Simulation summary

r²SCAN+rVV10 shifted to the HSE06 gap predicts that orthorhombic Ba2FeS3 (space group Pnma) has a computed absorption onset relative to the band gap of 0.01 eV, an energy at which direct absorption first reaches 10 per micrometre of 2.55 eV, a coefficient of direct absorption for 589 nm light of 0.00 per μm and an ideal solar cell efficiency for a 0.5 μm thick absorber with direct absorption only of 12.3 %. HSE06 hybrid DFT predicts that rhombohedral Nb3Mo(PO4)6 (space group R3) has a computed Eg of 1.70 eV. r2SCAN meta-GGA predicts that orthorhombic YRhAl (space group Pnma) has an avg. Im ε_inter for λ from 800 to 2500 nm of 38. WC gives SbNO (space group Cc) a computed Eg of 1.38 eV. r²SCAN+U gives triclinic Fe9Ga7O24 (space group P1) a computed Eg of 2.36 eV. r2SCAN meta-GGA gives Na3Cm2(BO3)3 (space group Amm2) an energy offset ΔE to the next same-spin valence band of 0.26 eV. GGA-PBEsol predicts that Zr6InAl (space group Pm-3) has a mean atomic volume of 21.1 Å³ per atom. MACE-MPA-0 (machine-learned potential) gives orthorhombic Cu3AsS4 (space group Pmn2_1) (-0.5% biaxial strain parallel to (100)) a min. optical phonon freq. at Γ (imag. as negative) of 56.47 cm-1.